Computed values

Ga₃RhSc₄ (space group P4/mmm)
functional: r²SCAN
unit cell volume: 145.0 Å³
number of atoms in the cell: 8

Al₂Cl₄CrMnO₄ (space group Fmm2)
functional: rVV10
unit cell volume (48 atoms): 752.7 Å³

PdB (space group P4/nmm)
functional: GGA-PBEsol
unit cell volume: 43.52 Å³
number of formula units Z: 2

platinum silicide (PtSi) (space group P2₁3)
functional: PET-MAD-S 1.6 (machine-learned potential)
unit cell volume (Z = 4): 119.5 Å³

CdAlSbTe (space group Cc)
functional: r2SCAN+rVV10
unit cell volume (16 atoms): 506.7 Å³

Ba3CaTa2O9 (space group P-3m1)
functional: r2SCAN+D3(BJ)
unit cell volume (Z = 1): 218.5 Å³

BiLiSr (space group P4/nmm)
functional: PET-OMat-S (machine-learned potential)
unit cell volume (Z = 2): 178.8 Å³

AgAuPtZn (space group P4mm)
functional: r²SCAN
unit cell volume (4 atoms): 63.22 Å³

Al₂Co₄CrOs (space group R-3m)
functional: GGA-PBEsol
unit cell volume (hexagonal axes): 281.7 Å³
number of formula units Z: 3

NbMo (space group Pm-3m)
functional: r²SCAN
unit cell volume (Z = 1): 33.38 Å³

MnMo₂Ti (space group F-43m)
functional: MS2
unit cell volume (Z = 4): 228.7 Å³
volume per atom: 14.30 Å³

AuN₂SiTi₄ (space group P-6m2)
functional: r²SCAN
unit cell volume (8 atoms): 102.4 Å³

C₁₄H₁₄N₂NiO₅S₂ (space group P-1)
functional: r2SCAN+rVV10
unit cell volume: 760.0 Å³
number of atoms in the cell: 76
volume per atom: 10.00 Å³

As₃BiIn₄ (space group P-43m)
functional: GAM
unit cell volume: 272.2 Å³
number of atoms in the cell: 8
volume per atom: 34.02 Å³

Mn2V2Se3S3 (space group Pm)
functional: MACE-MPA-0 (machine-learned potential)
unit cell volume: 182.5 Å³
number of formula units Z: 1

AuMgS₄ScSi (space group P1)
functional: r2SCAN+rVV10
unit cell volume (72 atoms): 1459 Å³

Fe₂PdPtSb₄Ti₄ (space group I-4)
functional: HSE
unit cell volume: 428.8 Å³
number of atoms in the cell: 24
volume per atom: 17.86 Å³

chalcopyrite CdSiAs2 (space group I-42d)
functional: r²SCAN
unit cell volume (Z = 4): 383.0 Å³
volume per atom: 23.94 Å³

CdGaPt₂ (space group P4/mmm)
functional: GGA-PBEsol
unit cell volume (Z = 1): 62.49 Å³

S₆SnVZr (space group P3m1)
functional: rev-vdW-DF2
unit cell volume: 187.8 Å³
number of formula units Z: 1

indium oxybromide (InOBr) (space group Pmmn)
functional: vdW-DF3-opt2
unit cell volume: 128.9 Å³
number of atoms in the cell: 6

CuAu-ordered InGaSb2 (space group P-4m2)
functional: RPBE+D3
unit cell volume: 130.2 Å³
number of atoms in the cell: 4

As₄BePbSnZn (space group I-4)
functional: HSE
unit cell volume (Z = 2): 388.8 Å³
volume per atom: 24.30 Å³

fcc molybdenum
functional: GGA-PBEsol
unit cell volume: 62.33 Å³
number of atoms in the cell: 4

FrGaTe₂ (space group P6₃/mmc)
functional: r2SCAN+SOC
unit cell volume: 283.5 Å³
number of atoms in the cell: 8

H₂NbSc (space group Pmmm)
functional: r²SCAN
unit cell volume (Z = 1): 46.72 Å³
volume per atom: 11.68 Å³

BaCu₂O₃ (space group Cmmm)
functional: DFT-LDA
unit cell volume: 172.1 Å³
number of atoms in the cell: 12

MgO₂Sn (space group P4mm)
functional: DFT-LDA
unit cell volume (Z = 1): 67.39 Å³

Ag₁₅Gd₄In₅ (space group R3m)
functional: r²SCAN
unit cell volume (hexagonal axes, Z = 3): 1477 Å³

Ti4IrAg (space group P4/mmm)
functional: optB88-vdW
unit cell volume: 98.26 Å³
number of atoms in the cell: 6

C₄Sc₄Ti (space group C2/m)
functional: r²SCAN
unit cell volume: 249.1 Å³
number of formula units Z: 2

LiNaNb₂O₆ (space group R3)
functional: MACE-MPA-0+D3(BJ) (machine-learned potential)
unit cell volume (hexagonal axes, 30 atoms): 348.2 Å³